1. Rh2NiZn3 (P-3m1, No. 164): r²SCAN+rVV10 unit-cell volume (Z = 2) 151.5 Å³
2. RbNa2Ag3P2 (R-3m, No. 166): PBEsol+D3(BJ) unit-cell volume (hexagonal axes) 519.6 Å³, number of atoms in the cell 24
3. Zr3Ti3GaBiSb (P-6, No. 174): MACE-MPA-0 (machine-learned potential) cell volume V (9 atoms) 183.0 Å³
4. Ca2Cu2NAs (P-6m2, No. 187): PET-OMAD-S (machine-learned potential) unit cell volume (Z = 1) 98.27 Å³
5. Cs2NaZnF6 (Fm-3m, No. 225): r²SCAN volume of the unit cell (Z = 4) 658.5 Å³
6. face-centered cubic palladium: PBE cell volume 61.22 Å³, number of atoms in the cell 4
7. HfHg (P4/mmm, No. 123): r²SCAN volume of the unit cell (2 atoms) 41.20 Å³
8. CoAg (P4/mmm): PET-OMat-S (machine-learned potential) cell volume (Z = 1) 28.98 Å³, volume per atom 14.49 Å³
9. CaZrN2 (P4/nmm, No. 129): r²SCAN cell volume (8 atoms) 128.4 Å³
10. cinnabar mercury(II) telluride: PET-OMat-S+D3(BJ) (machine-learned potential) volume of the unit cell (Z = 3) 182.7 Å³, volume per atom 30.44 Å³
11. AuAlTe2 (R-3m, No. 166): MS-PBEl unit cell volume (hexagonal axes) 359.6 Å³, number of atoms in the cell 12, volume per atom 29.96 Å³
12. Ag7Zn3 (C2/m, No. 12): HSE06 cell volume 336.5 Å³, number of formula units Z 2
13. Co2CuNiP2 (P-4m2, No. 115): r²SCAN unit cell volume (6 atoms) 65.74 Å³
14. Mg2Zn3Se3Te2 (Cm, No. 8): PBEsol volume of the unit cell (20 atoms) 522.9 Å³
15. Sc2AlN3 (C2/m, No. 12): PBEsol cell volume (Z = 4) 246.7 Å³
16. Ba9Sn5Br16 (R-3m, No. 166): r²SCAN cell volume (hexagonal axes) 3335 Å³, number of atoms in the cell 90